{"compound": "V₂TeSe₆", "space_group": "P3̄1m", "method": "PBEsol+SOC", "remark": "another spin order may be lower", "total magnetic moment per formula unit [μB]": 2.11}
{"compound": "Pb2Se11", "space_group": "P21", "method": "r²SCAN+rVV10", "total spin moment [μB per formula unit]": 0.00}
{"compound": "Rb₃CdO₅N", "space_group": "C2/c", "method": "r²SCAN", "total magnetic moment [μB/formula unit]": 0.00}
{"compound": "PdEuKO₃", "space_group": "C2/m", "method": "HSE", "total spin moment [μB/formula unit]": 6.0}
{"compound": "SnCdLi₂S₄", "space_group": "C222₁", "method": "r²SCAN+rVV10", "magnetic moment [μB per formula unit]": 0.00}
{"compound": "NaClF₄", "space_group": "I4/mcm", "method": "r²SCAN", "total magnetic moment per formula unit [Bohr magnetons]": 0.00}
{"compound": "Ga₂Fe₆N", "space_group": "P4/mmm", "method": "HSEsol", "magnetic moment per formula unit [μB]": 12.28}
{"compound": "YCaGe₃", "space_group": "P2₁/m", "method": "r²SCAN", "net moment [μB/formula unit]": 0.00}